DFT results

We ran r2SCAN+rVV10 on the (10-1) surface of CaAs2P (P-1) and found that its work function is 4.71 eV.
We ran r2SCAN+rVV10 on the (10-1) surface of In4HgTe2Se (P2/m, No. 10) (terminated by half a plane of In, with HgTe beneath) and found that its work function is 4.30 eV.
When the (110) surface of CuAg2SbS4 (I-42m, No. 121) (Ag2S2-terminated, with CuSbS2 beneath) is calculated with r2SCAN, the work function is 5.81 eV.
When the (01-12) surface of Ta3Mg5N8 (R-3m, No. 166) (Mg3TaN4-terminated, with Mg2Ta2N4 beneath) is calculated with r2SCAN, the work function is 2.85 eV.
We ran r2SCAN+rVV10 on the (100) surface of Pr4Bi3 (I-43d) (ending in 2 Pr over 2 Bi) and found that its work function is 2.91 eV.
When the (114) surface of Pt4Ca2P3 (I-4m2, No. 119) (Pt-terminated, with P beneath) is calculated with r2SCAN, the work function is 4.17 eV.
We ran r2SCAN on the (100) surface of MgDy2Ge2 (P4/mbm, No. 127) (Ge-terminated, with Dy beneath) and found that its work function is 3.89 eV.
We ran r2SCAN on the (310) surface of InMg4 (I4/m, No. 87) and found that its work function is 3.78 eV.